{"formula": "AlB₅N₆", "sg": "P3m1", "xc": "r2SCAN-L", "unit cell volume (Z = 1) [Å³]": 79.92}
{"formula": "Ca2Pd3ZnSn4", "sg": "P-4m2", "xc": "r²SCAN", "volume of the unit cell [Å³]": 223.2, "number of atoms in the cell": 10}
{"formula": "Ga2Se2Te", "sg": "I41md", "xc": "r²SCAN", "volume of the conventional unit cell (Z = 4) [Å³]": 583.5}
{"formula": "Se₈SnTi₃", "sg": "P4̄", "xc": "PET-MAD-S 1.6 (machine-learned potential)", "cell volume [Å³]": 361.4, "number of atoms in the cell": 12}
{"formula": "S₃SnTeV", "sg": "P3m1", "xc": "LDA", "unit cell volume (6 atoms) [Å³]": 123.2}
{"formula": "Ca8PdIn2", "sg": "C2/m", "xc": "r²SCAN", "unit cell volume [Å³]": 703.1, "number of formula units Z": 2}
{"formula": "PbTe₂", "sg": "Pnnm", "xc": "GGA-PBEsol", "volume of the conventional unit cell [Å³]": 227.3, "number of formula units Z": 2}
{"formula": "AuIn₄Ni₃", "sg": "Im3̄m", "xc": "r2SCAN-L", "unit cell volume [Å³]": 268.1, "number of atoms in the cell": 16}
{"formula": "BiO₅Y₂", "sg": "P2₁/c", "xc": "r2SCAN+rVV10", "unit-cell volume [Å³]": 926.1, "number of formula units Z": 8, "volume per atom [Å³]": 14.47}
{"formula": "AlK₆P₃", "sg": "P2₁/m", "xc": "r2SCAN+rVV10", "volume of the unit cell [Å³]": 570.2, "number of formula units Z": 2}
{"formula": "Mg₂MnO₆Ti", "sg": "P4/mmm", "xc": "GGA-PBEsol", "remark": "not the ground state", "unit cell volume (10 atoms) [Å³]": 104.3}
{"formula": "HfTi4N5", "sg": "R-3m", "xc": "GGA-PBEsol", "cell volume V (hexagonal axes) [Å³]": 292.0, "number of formula units Z": 3}
{"formula": "AlLaMgY", "sg": "P4₂/mmc", "xc": "r²SCAN", "unit cell volume (8 atoms) [Å³]": 217.8}
{"formula": "Ba2HoGaSe5", "sg": "Pnma", "xc": "HSE", "cell volume [Å³]": 1056, "number of atoms in the cell": 36, "volume per atom [Å³]": 29.33}
{"formula": "ilmenite NaO₃Sb", "xc": "r2SCANh", "volume of the conventional unit cell (hexagonal axes, Z = 6) [Å³]": 385.2}
{"formula": "ScLaInSn", "sg": "F-43m", "xc": "HSE", "conventional cell volume (Z = 4) [Å³]": 429.5}
{"formula": "CoNbTe₂", "sg": "P2₁/c", "xc": "PBE+D3(BJ)", "unit cell volume [Å³]": 339.8, "number of atoms in the cell": 16}
{"formula": "Li₅N₇Ti₂", "sg": "R3̄m", "xc": "r2SCAN+D4", "unit cell volume (hexagonal axes) [Å³]": 395.6, "number of formula units Z": 3}
{"formula": "C₅H₉O₂N", "sg": "P2₁/c", "xc": "r2SCAN+rVV10", "unit cell volume (68 atoms) [Å³]": 517.5, "volume per atom [Å³]": 7.610}
{"formula": "ZnAl2SnN4", "sg": "Pm", "xc": "GGA-PBEsol", "conventional cell volume [Å³]": 95.35, "number of formula units Z": 1, "volume per atom [Å³]": 11.92}
{"formula": "Ge₃NiPd₂Si", "sg": "Cm", "xc": "GGA-PBEsol", "unit cell volume (28 atoms) [Å³]": 441.8}
{"formula": "Ge₂O₇Y₂", "sg": "C2/m", "xc": "r²SCAN", "cell volume [Å³]": 310.0, "number of formula units Z": 2}
{"formula": "HgLiPtTa", "sg": "F4̄3m", "xc": "GGA-PBEsol", "cell volume [Å³]": 250.7, "number of atoms in the cell": 16}
{"formula": "AlCZr₂", "sg": "R3̄m", "xc": "vdW-DF3-opt1", "cell volume V (hexagonal axes, Z = 3) [Å³]": 204.2}
{"formula": "S₃Sn₂Te", "sg": "P3m1", "xc": "rev-vdW-DF2", "cell volume V [Å³]": 151.1, "number of formula units Z": 1, "volume per atom [Å³]": 25.18}
{"formula": "Al2GeO5", "sg": "Pnnm", "xc": "MACE-MPA-0 (machine-learned potential)", "unit cell volume [Å³]": 375.4, "number of formula units Z": 4}
{"formula": "AlMnZr", "sg": "Cmcm", "xc": "r²SCAN", "cell volume (Z = 8) [Å³]": 415.9}
{"formula": "Pb4ZnS3Se2", "sg": "R3m", "xc": "MACE-MPA-0 (machine-learned potential)", "conventional cell volume (hexagonal axes, Z = 3) [Å³]": 800.8, "volume per atom [Å³]": 26.69}
{"formula": "Al₄Nb₂Sc", "sg": "I4/mmm", "xc": "GGA-PBEsol", "unit cell volume [Å³]": 245.5, "number of atoms in the cell": 14, "volume per atom [Å³]": 17.53}
{"formula": "BaCdFeH6", "sg": "F-43m", "xc": "LAK", "cell volume [Å³]": 414.0, "number of atoms in the cell": 36}
{"formula": "Y4SeS2", "sg": "R-3m", "xc": "rev-vdW-DF2", "cell volume (hexagonal axes) [Å³]": 497.9, "number of atoms in the cell": 21}
{"formula": "CuGaI₄", "sg": "I4̄", "xc": "r²SCAN", "unit cell volume [Å³]": 454.1, "number of atoms in the cell": 12}